Computed values

AM05 gives rhombohedral Al₄Pt₂Rh (No. 166) a unit cell volume (hexagonal axes) of 314.1 Å³, a number of atoms in the cell of 21 and a volume per atom of 14.96 Å³.
MACE-MPA-0+D3(BJ) (machine-learned potential) gives tetragonal NbAsO₅ (No. 129) a unit cell volume (Z = 2) of 188.9 Å³.
GGA-PBEsol predicts that tetragonal Al₄Cu₄NiCoPt₂Ta₄ (No. 121) has a unit cell volume (Z = 2) of 448.3 Å³.
r²SCAN gives HgZn3Te4 (Pmn21) a unit cell volume of 482.1 Å³ and a number of formula units Z of 2.
GFN1-xTB (tight binding) gives cooperite (PtS) (remark: doubtful: it relaxed to a cell whose proportions differ from the given one's by over 8%) a unit cell volume (4 atoms) of 74.54 Å³.
SevenNet-0 (machine-learned potential) predicts that CaCdAsH (P63mc) has a unit cell volume of 163.9 Å³ and a number of atoms in the cell of 8.
r²SCAN predicts that Mg3Sb (I4/mmm) has a unit cell volume (Z = 4) of 362.7 Å³ and a volume per atom of 22.67 Å³.
r²SCAN predicts that rhombohedral Be₆Ni₁₁Y₂ (No. 166) has a unit cell volume (hexagonal axes) of 643.0 Å³ and a number of atoms in the cell of 57.
r²SCAN gives monoclinic Ca₄LuO₁₀B₃ (No. 8) a unit cell volume of 438.8 Å³ and a number of atoms in the cell of 36.
GGA-PBEsol gives Sn3CGe2 (I-4m2) a unit cell volume of 285.3 Å³, a number of formula units Z of 2 and a volume per atom of 23.78 Å³.
r2SCAN+rVV10 gives Ag2SbSe2S (Cmc21) a unit cell volume of 588.5 Å³ and a number of formula units Z of 4.
r²SCAN gives monoclinic Al₃Ga₂Ba₂ (No. 12) a unit cell volume of 391.0 Å³ and a number of atoms in the cell of 14.
SevenNet-l3i5 (machine-learned potential) predicts that tetragonal Au₃Li (No. 139) has a unit cell volume (8 atoms) of 136.2 Å³.
GGA-PBE predicts that rhombohedral GaInO₃ (No. 161) has a unit cell volume (hexagonal axes) of 349.1 Å³ and a number of formula units Z of 6.
HSE gives MgMn2SSe2 (Imm2) (remark: not the ground state) a unit cell volume of 301.0 Å³, a number of atoms in the cell of 12 and a volume per atom of 25.08 Å³.
HSE gives triclinic MoBi₁₄O₂₄ (No. 1) a unit cell volume of 680.9 Å³, a number of atoms in the cell of 39 and a volume per atom of 17.46 Å³.
GGA-PBEsol predicts that tetragonal TaTi₅Sb₂ (No. 115) has a unit cell volume of 137.7 Å³ and a number of atoms in the cell of 8.
GGA-PBEsol gives monoclinic Ta₃BaO₈ (No. 11) a unit cell volume of 361.4 Å³, a number of formula units Z of 2 and a volume per atom of 15.06 Å³.
r2SCAN+D3(BJ)-ATM gives hexagonal TlZnLa (No. 194) a unit cell volume (Z = 2) of 155.1 Å³.
r²SCAN gives orthorhombic Ca₃Sb₂ (No. 62) a unit cell volume of 645.4 Å³, a number of atoms in the cell of 20 and a volume per atom of 32.27 Å³.
r2SCAN+rVV10 gives rhombohedral In₈NiSe₇ (No. 160) a unit cell volume (hexagonal axes) of 1289 Å³ and a number of formula units Z of 3.
rev-vdW-DF2 predicts that rhombohedral GaHf₂N (No. 166) has a unit cell volume (hexagonal axes, 12 atoms) of 183.8 Å³.
WC gives cubic FeCs₃F₆ (No. 225) a unit cell volume of 827.1 Å³ and a number of formula units Z of 4.
rev-vdW-DF2 predicts that tetragonal SnTe (No. 92) has a unit cell volume (16 atoms) of 512.8 Å³.